Simulation summary

- Cu2ZnSiTe2Se2 (Fmm2), at 8 GPa: evGW0@r2SCAN computed E_gap 0.9 eV